Simulation summary

Ba₃Al₂Si₂ (space group Immm, no. 71)
functional: DFT-r2SCAN
Ba 5d PDOS at E_F (states/eV/Ba atom): 0.56
Al 3p PDOS at E_F (states/eV/Al atom): 0.26
Si 3p PDOS at E_F (states/eV/Si atom): 0.15

MoFe₅Pt₆ (space group Immm, no. 71)
functional: DFT-r2SCAN
Mo 4d PDOS at E_F (states/eV/Mo atom): 1.00
Fe 3d PDOS at E_F (states/eV/Fe atom): 0.59
Pt 5d PDOS at E_F (states/eV/Pt atom): 0.26

ordered Ba₀.₅Sr₃.₅CuCo₃O₁₂ (space group Amm2, no. 38)
functional: r²SCAN+U
Ba 5d PDOS at E_F (states/eV/Ba atom): 0.018
Sr 4d PDOS at E_F (states/eV/Sr atom): 0.019
Cu 3d PDOS at E_F (states/eV/Cu atom): 0.47
Co 3d PDOS at E_F (states/eV/Co atom): 0.15
O 2p PDOS at E_F (states/eV/O atom): 0.49

La₅Al₂Bi (space group I4/mcm, no. 140)
functional: DFT-r2SCAN
La 5d PDOS at E_F (states/eV/La atom): 1.03
La 4f PDOS at E_F (states/eV/La atom): 0.084
Al 3p PDOS at E_F (states/eV/Al atom): 0.34
Bi 6s PDOS at E_F (states/eV/Bi atom): 0.012
Bi 6p PDOS at E_F (states/eV/Bi atom): 0.11

Rh₅Zn₄Ga (space group P4/mmm, no. 123)
functional: DFT-r2SCAN
Rh 4d PDOS at E_F (states/eV/Rh atom): 0.57
Zn 3d PDOS at E_F (states/eV/Zn atom): 0.020
Ga 4s PDOS at E_F (states/eV/Ga atom): 0.017
Ga 4p PDOS at E_F (states/eV/Ga atom): 0.14

Ta₄RuC₂ (space group Cmcm, no. 63)
functional: DFT-r2SCAN
Ta 5d PDOS at E_F (states/eV/Ta atom): 0.52
Ru 4d PDOS at E_F (states/eV/Ru atom): 0.61
C 2p PDOS at E_F (states/eV/C atom): 0.087

YIrGa3 (space group Pm-3m)
functional: DFT-r2SCAN
Y 4d PDOS at E_F (states/eV/Y atom): 0.48
Ir 5d PDOS at E_F (states/eV/Ir atom): 0.63
Ga 4s PDOS at E_F (states/eV/Ga atom): 0.054
Ga 4p PDOS at E_F (states/eV/Ga atom): 0.23

La₂RuAg (space group Amm2, no. 38)
functional: DFT-r2SCAN
La 5d PDOS at E_F (states/eV/La atom): 0.56
La 4f PDOS at E_F (states/eV/La atom): 0.052
Ru 4d PDOS at E_F (states/eV/Ru atom): 0.21
Ag 4d PDOS at E_F (states/eV/Ag atom): 0.019

Pd3Au4Bi (space group Immm)
functional: DFT-r2SCAN
Pd 4d PDOS at E_F (states/eV/Pd atom): 0.45
Au 5d PDOS at E_F (states/eV/Au atom): 0.11
Bi 6s PDOS at E_F (states/eV/Bi atom): 0.11
Bi 6p PDOS at E_F (states/eV/Bi atom): 0.61

Y3Pd2 (space group P4/mbm)
functional: DFT-r2SCAN
Y 4d PDOS at E_F (states/eV/Y atom): 0.80
Pd 4d PDOS at E_F (states/eV/Pd atom): 0.091

YRuIn4 (space group Pmma)
functional: DFT-r2SCAN
Y 4d PDOS at E_F (states/eV/Y atom): 0.37
Ru 4d PDOS at E_F (states/eV/Ru atom): 0.53
In 5s PDOS at E_F (states/eV/In atom): 0.021
In 5p PDOS at E_F (states/eV/In atom): 0.20

CaPtInSn (space group C2/m, no. 12)
functional: DFT-r2SCAN
Ca 3d PDOS at E_F (states/eV/Ca atom): 0.27
Pt 5d PDOS at E_F (states/eV/Pt atom): 0.15
In 5s PDOS at E_F (states/eV/In atom): 0.038
In 5p PDOS at E_F (states/eV/In atom): 0.24
Sn 5s PDOS at E_F (states/eV/Sn atom): 0.043
Sn 5p PDOS at E_F (states/eV/Sn atom): 0.31

Ni₉IrPt₂ (space group P4/mmm, no. 123)
functional: DFT-r2SCAN
Ni 3d PDOS at E_F (states/eV/Ni atom): 1.27
Ir 5d PDOS at E_F (states/eV/Ir atom): 0.95
Pt 5d PDOS at E_F (states/eV/Pt atom): 0.47

Sr₃Cu₂O₆ (space group I4/mmm, no. 139)
functional: DFT-r2SCAN
Sr 4d PDOS at E_F (states/eV/Sr atom): 0.020
Cu 3d PDOS at E_F (states/eV/Cu atom): 0.30
O 2p PDOS at E_F (states/eV/O atom): 0.18

Ca₂LaMg₉ (space group R-3m, no. 166)
functional: DFT-r2SCAN
Ca 3d PDOS at E_F (states/eV/Ca atom): 0.88
La 5d PDOS at E_F (states/eV/La atom): 1.47
La 4f PDOS at E_F (states/eV/La atom): 0.13

Pd9GaSn2 (space group P4/mmm)
functional: DFT-r2SCAN
Pd 4d PDOS at E_F (states/eV/Pd atom): 0.66
Ga 4s PDOS at E_F (states/eV/Ga atom): 0.20
Ga 4p PDOS at E_F (states/eV/Ga atom): 0.17
Sn 5s PDOS at E_F (states/eV/Sn atom): 0.15
Sn 5p PDOS at E_F (states/eV/Sn atom): 0.22

Sc₂RhCuAl₄ (space group Amm2, no. 38)
functional: DFT-r2SCAN
Sc 3d PDOS at E_F (states/eV/Sc atom): 0.76
Rh 4d PDOS at E_F (states/eV/Rh atom): 0.25
Cu 3d PDOS at E_F (states/eV/Cu atom): 0.071
Al 3p PDOS at E_F (states/eV/Al atom): 0.28

V₅WRh₂ (space group Amm2, no. 38)
functional: DFT-r2SCAN
V 3d PDOS at E_F (states/eV/V atom): 1.08
W 5d PDOS at E_F (states/eV/W atom): 0.20
Rh 4d PDOS at E_F (states/eV/Rh atom): 0.63

Cu₅Ga (space group C2/m, no. 12)
functional: DFT-r2SCAN
Cu 3d PDOS at E_F (states/eV/Cu atom): 0.10
Ga 4s PDOS at E_F (states/eV/Ga atom): 0.087
Ga 4p PDOS at E_F (states/eV/Ga atom): 0.47

Hf₂Mn₁₂P₇ (space group P-6, no. 174)
functional: DFT-r2SCAN
Hf 5d PDOS at E_F (states/eV/Hf atom): 0.46
Mn 3d PDOS at E_F (states/eV/Mn atom): 0.71
P 3p PDOS at E_F (states/eV/P atom): 0.13

ScCoRuSi₂ (space group I-4m2, no. 119)
functional: DFT-r2SCAN
Sc 3d PDOS at E_F (states/eV/Sc atom): 0.53
Co 3d PDOS at E_F (states/eV/Co atom): 0.47
Ru 4d PDOS at E_F (states/eV/Ru atom): 0.36
Si 3p PDOS at E_F (states/eV/Si atom): 0.13

tantalum diboride (TaB₂) (space group I4₁/amd, no. 141)
functional: DFT-r2SCAN
Ta 5d PDOS at E_F (states/eV/Ta atom): 0.62
B 2p PDOS at E_F (states/eV/B atom): 0.12

Ca₂Pt₄Ge₃Sb (space group P-4m2, no. 115)
functional: DFT-r2SCAN
Ca 3d PDOS at E_F (states/eV/Ca atom): 0.29
Pt 5d PDOS at E_F (states/eV/Pt atom): 0.30
Ge 4s PDOS at E_F (states/eV/Ge atom): 0.053
Ge 4p PDOS at E_F (states/eV/Ge atom): 0.42
Sb 5s PDOS at E_F (states/eV/Sb atom): 0.046
Sb 5p PDOS at E_F (states/eV/Sb atom): 0.28

Sc₂HfSe₄ (space group Cmmm, no. 65)
functional: DFT-r2SCAN
Sc 3d PDOS at E_F (states/eV/Sc atom): 0.78
Hf 5d PDOS at E_F (states/eV/Hf atom): 1.18
Se 4p PDOS at E_F (states/eV/Se atom): 0.087

MgNiZn2 (space group I4/mmm)
functional: DFT-r2SCAN
Ni 3d PDOS at E_F (states/eV/Ni atom): 0.34
Zn 3d PDOS at E_F (states/eV/Zn atom): 0.005

Mg₁₆Al₁₂Si (space group Cm, no. 8)
functional: DFT-r2SCAN
Al 3p PDOS at E_F (states/eV/Al atom): 0.34
Si 3p PDOS at E_F (states/eV/Si atom): 0.40

Ni₃Rh₃Pt₂ (space group Pmmm, no. 47)
functional: DFT-r2SCAN
Ni 3d PDOS at E_F (states/eV/Ni atom): 1.02
Rh 4d PDOS at E_F (states/eV/Rh atom): 1.11
Pt 5d PDOS at E_F (states/eV/Pt atom): 0.69

Ca₃Rh₄Sn₄ (space group I-43m, no. 217)
functional: DFT-r2SCAN
Ca 3d PDOS at E_F (states/eV/Ca atom): 0.28
Rh 4d PDOS at E_F (states/eV/Rh atom): 0.40
Sn 5s PDOS at E_F (states/eV/Sn atom): 0.045
Sn 5p PDOS at E_F (states/eV/Sn atom): 0.35

Ca₃AgAu₂ (space group P4/mmm, no. 123)
functional: DFT-r2SCAN
Ca 3d PDOS at E_F (states/eV/Ca atom): 0.73
Ag 4d PDOS at E_F (states/eV/Ag atom): 0.030
Au 5d PDOS at E_F (states/eV/Au atom): 0.049

Tl4Sn5Sb8Se24 (space group C2/m)
functional: r²SCAN+rVV10
Se 4p PDOS at E_F (states/eV/Se atom): 0.10

Cu₂AgZn₃ (space group P4/mmm, no. 123)
functional: DFT-r2SCAN
Cu 3d PDOS at E_F (states/eV/Cu atom): 0.070
Ag 4d PDOS at E_F (states/eV/Ag atom): 0.038
Zn 3d PDOS at E_F (states/eV/Zn atom): 0.006

V₂Rh₅Si (space group Pbam, no. 55)
functional: DFT-r2SCAN
V 3d PDOS at E_F (states/eV/V atom): 1.44
Rh 4d PDOS at E_F (states/eV/Rh atom): 0.57
Si 3p PDOS at E_F (states/eV/Si atom): 0.093